Compound	Space group	Functional	Band-gap ZPR (fixed lattice) [meV]	Band gap renormalization at 300 K (fixed lattice) [meV]
Li<sub>2</sub>SeTeZn	No. 160	PBEsol's harmonic phonons	-80	-184